Simulation summary

## molybdenum ditelluride (MoTe2) in P2_1/m
PBEsol+DMFT results
electronic specific heat coefficient: 2.487 mJ/(mol K²)